First-principles data

According to r²SCAN+rVV10, Cd4GeSe6 (Cc) has a barycentre of the filled part of the Se 4p band referenced to the valence band edge Ev of -2.02 eV. According to r²SCAN+rVV10, Cs₂KSmCl₆ (cesium potassium samarium chloride) (Fm3̄m) has a barycentre of the filled part of the Cl 3p band referenced to the valence band edge Ev of -0.79 eV.